Computed values

## BaCe2ZnN4 (space group Cmcm, No. 63)
DFT (r2SCAN) results
ΔE_hull: 0.0 meV/atom
cohesive energy: 5.07 eV/atom
ρ: 6.90 g cm⁻³

## TlAg(CO3)2 (space group R-3, No. 148)
DFT (r2SCAN) results
ΔE_hull: 0.0 meV/atom
cohesive energy: 4.82 eV/atom
ρ: 5.82 g cm⁻³
formation energy per atom including spin-orbit coupling: -1.082 eV/atom

## LaMoO4 (space group Cmcm, No. 63)
r2SCAN+U results
ΔE_hull: 54 meV/atom
ρ: 5.42 g cm⁻³

## monoclinic europium orthoniobate
DFT (r2SCAN) results
ΔE_hull: 0.0 meV/atom
cohesive energy: 6.49 eV/atom
ρ: 6.69 g cm⁻³

## Li2UGeTe4 (space group P2/m, No. 10)
r2SCAN+rVV10 results
ΔE_hull: 59 meV/atom
cohesive energy: 3.71 eV/atom
ρ: 6.24 g cm⁻³
formation energy per atom including spin-orbit coupling: -0.788 eV/atom

## Gd2GeO5 (space group Pnma, No. 62)
DFT (r2SCAN) results
ΔE_hull: 7 meV/atom
cohesive energy: 6.35 eV/atom
ρ: 7.14 g cm⁻³
observed: Gd2GeO5 (P21/c): density 7.07 g/cm³

## K3In3OsO8 (space group R-3m)
DFT (r2SCAN) results
ΔE_hull: 56 meV/atom
cohesive energy: 4.36 eV/atom
ρ: 5.72 g cm⁻³
formation energy per atom including spin-orbit coupling: -1.651 eV/atom

## C9H16O4 (space group P-1, No. 2)
r2SCAN+rVV10 results
ΔE_hull: 95 meV/atom
cohesive energy: 4.51 eV/atom
ρ: 1.38 g cm⁻³